First-principles data

LuGeO3Cl (C2/m) was studied in HSE06, where its calculated minimum direct band gap equals 5.85 eV and its calculated E<sub>g</sub>^SOC equals 5.80 eV.
Within r2SCAN+U, Mn<sub>7</sub>(HPO<sub>4</sub>)<sub>4</sub>(PO<sub>4</sub>)<sub>2</sub> (P-1, No. 2) is found to have an a-axis hole mass m<sub>h</sub>,a of 1.7 m₀.
Cs2KAg2F7 (I4/mmm) was studied in r²SCAN, where its bare Drude plasma energy equals 2.27 eV, its minimum unscreened plasma energy over polarizations equals 0.05 eV, its lowest plasmon energy ħω_pl equals 2.02 eV, its energy width of the transparent range above the plasmon equals 7.16 eV, its plasmonic quality factor −ε<sub>1</sub>/ε<sub>2</sub> at 633 nm equals 1.0 and its solar energy absorption of an opaque layer equals 52 %.
Within r²SCAN, La<sub>3</sub>Ir<sub>4</sub>Zn<sub>7</sub> (C2/m, No. 12) is found to have a DOS(E<sub>F</sub>) (with SOC) of 0.43 per eV per atom and an E<sub>coh</sub> with spin-orbit coupling of 3.89 eV/atom.
ZrGeAs (P4/nmm, No. 129) was studied in r²SCAN, where its Zr 4d projected DOS at the Fermi level (states/eV per Zr atom) equals 0.36, its Ge 4s projected DOS at the Fermi level (states/eV per Ge atom) equals 0.026, its Ge 4p projected DOS at the Fermi level (states/eV per Ge atom) equals 0.19, its As 4s projected DOS at the Fermi level (states/eV per As atom) equals 0.012 and its As 4p projected DOS at the Fermi level (states/eV per As atom) equals 0.29.
Sr2ZnGa2 (C2/m) was studied in r²SCAN, where its bandwidth of hyperbolic dispersion equals 0.00 eV and its average interband ε₂ between 800 and 2500 nm equals 27.
Experimentally, Cu[B(OH)4]Cl (P4/n) has a density of 2.81 g/cm³ (bandylite, specific gravity). bandylite (Cu[B(OH)<sub>4</sub>]Cl) was studied in r2SCAN+U, where its energy above the convex hull equals 1 meV atom⁻¹ and its calculated density equals 2.78 g/cm3.
CsOs(PO<sub>4</sub>)<sub>2</sub> (P-3, No. 147) was studied in r²SCAN, where its effective mass of electrons equals 3.40 m₀.
CaAu2GaAl (P4/nmm) was studied in r²SCAN, where its ε<sub>2</sub>^inter(0.5 eV) equals 101, its ε<sub>2</sub>^inter(0.75 eV) equals 60, its ε<sub>2</sub>^inter(1 eV) equals 34, its ε<sub>2</sub>^inter(1.25 eV) equals 21, its ε<sub>2</sub>^inter(1.5 eV) equals 15 and its ε<sub>2</sub>^inter(2 eV) equals 14.
Within HSE06, Cu<sub>2</sub>P<sub>8</sub>Se<sub>3</sub>I<sub>2</sub> (Pbcm, No. 57) is found to have a calculated minimum direct band gap of 2.22 eV, a calculated E<sub>g</sub>^SOC of 2.03 eV and a calculated direct band gap with SOC of 2.03 eV.
RhNiAl (P3m1) was studied in HSE06 (remark: doubtful), where its net magnetic moment μ equals 0.3 μ_B/atom.
Within r²SCAN, a neutral vacancy on the O sublattice (V<sub>O</sub>) in calcium acid pyrophosphate (CaH<sub>2</sub>P<sub>2</sub>O<sub>7</sub>) (C2/c, No. 15) (Wyckoff position 8f (0.19, 0.17, 0.17), in the O-rich limit) is found to have an E<sub>form</sub> of 3.9 eV.